Simulation summary

Q: What does MACE-MPA-0 (machine-learned potential) give for MgCdTe$_2$ (space group No. 115)?
A: The conventional cell volume (4 atoms) is 143.0 Å³.

Q: What does r2SCAN+D3(BJ) give for V$_2$MoWO$_{10}$ (space group No. 81) (remark: not the ground state)?
A: The unit cell volume is 181.5 Å³, the number of atoms in the cell is 14 and the volume per atom is 12.96 Å³.

Q: What does r²SCAN give for Rh$_5$Sn$_3$ (space group No. 193)?
A: The volume of the unit cell is 280.0 Å³ and the number of formula units Z is 2.

Task: estimate the r²SCAN result for V$_9$Mo (space group No. 12).
Answer: volume of the conventional unit cell (Z = 2) 272.4 Å³

Q: What does r2SCAN+SOC give for scheelite-type CaMoO4 (space group I41/a)?
A: The unit cell volume (Z = 4) is 310.9 Å³ and the volume per atom is 12.95 Å³.

Task: estimate the PET-OMat-S (machine-learned potential) result for antiperovskite Ti$_3$InN.
Answer: conventional cell volume (Z = 1) 74.31 Å³ and volume per atom 14.86 Å³

Task: estimate the AM05 result for K$_5$AgO$_2$Te (space group No. 123).
Answer: volume of the conventional unit cell (9 atoms) 271.4 Å³ and volume per atom 30.15 Å³

Task: estimate the CHGNet 0.3.0 (machine-learned potential) result for orthorhombic LaScO3 (space group Pnma).
Answer: cell volume V 271.8 Å³, number of atoms in the cell 20 and volume per atom 13.59 Å³

Task: estimate the r²SCAN result for SiI$_2$ (space group No. 148).
Answer: unit-cell volume (hexagonal axes, 54 atoms) 2478 Å³

Task: estimate the r2SCAN+D4 result for P$_4$TeS$_4$ (space group No. 1).
Answer: unit cell volume 244.2 Å³, number of formula units Z 1 and volume per atom 27.13 Å³

Task: estimate the r²SCAN result for ZrNbWN$_5$ (space group No. 123).
Answer: unit cell volume (16 atoms) 220.2 Å³

Task: estimate the MACE-MPA-0 (machine-learned potential) result for Co$_3$CuPtNi$_3$ (space group No. 69).
Answer: unit-cell volume (Z = 8) 756.3 Å³ and volume per atom 11.82 Å³